- Mg2Sn3O8 (P4332): G0W0 from r2SCAN, with spin-orbit coupling where it matters, averaged at 300 K, over all directions G₀W₀ mean hole effective mass m_h* 10.27 mₑ